With DFT (PBEsol), we obtain for orthorhombic LiCuS [Pnma] an energy of formation of -0.7 eV per atom. With MS2, we obtain for 2D layered perovskite Cs3Sb2I9 an energy of formation of -1.0 eV per atom. With DFT (r2SCAN), we obtain for phenakite-type Li2BeF4 an energy of formation of -3.3 eV per atom. When it is measured, the formation enthalpy is -2274 kJ/mol (298 K). Calculations on triclinic CsMg6Al5Te14 [P1] with DFT (r2SCAN) yield an energy of formation of -0.9 eV per atom.